Formula & Symmetry & Theory & Remark & Enthalpy of mixing ΔH$_{mix}$ with respect to pure Im$\bar{3}$m tungsten and Im$\bar{3}$m manganese [meV per atom] \\
\hline
cubic MnW$_{3}$ & Fm$\bar{3}$m, No. 225 & PBEsol & doubtful & 98.47 \\